Compound & Space group & Functional & Result \\
\hline
Bi1 Sb1 Tl2 & I$\bar{4}$2d & DFT (r2SCAN) & unit cell volume 628.9 Å³; number of formula units Z 4 \\
Ag4 Cu4 Ga4 Gd1 In3 Se16 & P$\bar{4}$ & r²SCAN+rVV10 & unit cell volume 788.8 Å³; number of atoms in the cell 32 \\
Au2 S4 Si1 Zn1 & I$\bar{4}$ & DFT (r2SCAN) & conventional cell volume 328.3 Å³; number of formula units Z 2 \\
Ti2Si & I4/mcm & hybrid DFT (HSE06) & cell volume 183.1 Å³; number of atoms in the cell 12; volume per atom 15.25 Å³ \\
Fe1 Pt1 & P4/nmm & DFT (PBEsol) & unit cell volume (4 atoms) 53.66 Å³ \\
Cl6 Pd1 Sr1 & R$\bar{3}$ & DFT-LDA & unit cell volume (hexagonal axes, Z = 3) 562.6 Å³ \\
Cu1 Ga1 Ni3 Zr1 & R3m & DFT (r2SCAN) & volume of the conventional unit cell (hexagonal axes, 18 atoms) 233.2 Å³ \\
Ga2Te5 & Cmc21 & r²SCAN+D3(BJ) & volume of the conventional unit cell 907.7 Å³; number of formula units Z 4 \\
NaI & Fm-3m & DFT (r2SCAN) & volume of the unit cell (Z = 4) 270.5 Å³ \\
K1 Mg1 P7 & P2$_1$2$_1$2$_1$ & DFT (r2SCAN) & unit cell volume (Z = 4) 945.0 Å³; volume per atom 26.25 Å³ \\
Mo1 Nb2 O8 Ti1 & Pmmm & DFT (PBEsol) & volume of the conventional unit cell (12 atoms) 134.2 Å³ \\
B1 Ge2 Ir2 Sr2 & C2/m & DFT (r2SCAN) & volume of the unit cell 293.6 Å³; number of atoms in the cell 14; volume per atom 20.97 Å³ \\
Bi1 Nb1 Ru1 & F$\bar{4}$3m & r²SCAN+rVV10 & volume of the conventional unit cell 244.6 Å³; number of formula units Z 4 \\
SnReS2Se2 & P3m1 & PBE+D3(BJ) & cell volume V 125.4 Å³; number of atoms in the cell 6 \\
Mn9 Si2 Sn3 Tm3 & P$\bar{6}$2m & DFT (PBE) & unit-cell volume 282.2 Å³; number of formula units Z 1 \\
K3 S2 Se2 Ta1 & Fmm2 & r²SCAN+rVV10 & conventional cell volume 963.5 Å³; number of atoms in the cell 32 \\